Computed values

Crystal & Space group & Method & Result \\
\hline
YPtZn2Al & Imm2 & r2SCAN meta-GGA & number of 4d electrons per yttrium atom in filled states 2.2; centroid of the occupied Y 4d PDOS (EF = 0) -2.51 eV; number of 5d electrons per platinum atom in filled states 9.1; centroid of the occupied Pt 5d PDOS (EF = 0) -3.74 eV; number of 3d electrons per zinc atom in filled states 9.9; centroid of the occupied Zn 3d PDOS (EF = 0) -7.54 eV \\
LaYCuZn & F-43m & PET-MAD-S 1.6 (machine-learned potential) & lowest ω_opt(Γ) (< 0 if imaginary) 73.79 cm-1 \\
BaCuSbSe3 & P2_1/m & r2SCAN+rVV10 & incompressibility 46 GPa \\
CuInMgPt & F-43m & r2SCAN meta-GGA & enthalpy of formation -0.46 eV atom⁻¹ \\
IrO6Sc2 & P4_2/mnm & r2SCAN shifted to the HSE06 gap & computed E_onset − Eg 0.08 eV; energy at which direct absorption first reaches 10 per micrometre 1.92 eV; direct optical absorption coefficient α at λ = 589 nm 6.7 per μm; ideal solar conversion efficiency of a 0.5 micron thick PV cell without phonon-assisted absorption 28.4 % \\
KHC4O4Cl2 & P1 & r2SCAN meta-GGA & average volume of potassium atoms by Bader partitioning 20.4 Å^3; average volume of hydrogen atoms by Bader partitioning 1.2 Å^3; average volume of carbon atoms by Bader partitioning 6.9 Å^3; average volume of oxygen atoms by Bader partitioning 16.6 Å^3; average volume of chlorine atoms by Bader partitioning 29.3 Å^3 \\
Al2MnNb & P4/mmm & r2SCAN meta-GGA & computed band-gap energy 0.00 eV \\
AlBaH5 & Pna2_1 & r2SCAN meta-GGA & unsigned quadrupole coupling constant (QCC) of Al 5.76 MHz; Al NQR frequency ν_NQR (highest line) 1.71 MHz \\